[HSE06] Sc3RhO6 (space group R-3, rhombohedral): cell volume (hexagonal axes) = 692.4 Å³, number of formula units Z = 6
[HSE06] Al2CO (space group Pmc2_1, orthorhombic): cell volume (8 atoms) = 88.32 Å³
[HSE06] TaVMoRu (space group F-43m, cubic): unit cell volume = 237.2 Å³, number of formula units Z = 4
[RPBE] SrZn2Sb2 (space group P-3m1, trigonal): volume of the unit cell (5 atoms) = 147.0 Å³
[r²SCAN] LiZnSb (space group P4/nmm, tetragonal): volume of the unit cell = 125.6 Å³, number of formula units Z = 2
[MS0] NbOF2 (space group P4/mmm): cell volume V = 63.92 Å³, number of atoms in the cell = 4
[HISS] LuPdAl (space group Pnma, orthorhombic): unit cell volume (Z = 4) = 228.3 Å³
[r2SCAN+rVV10] Sn4As3 (space group R-3m): cell volume (hexagonal axes, Z = 3) = 523.5 Å³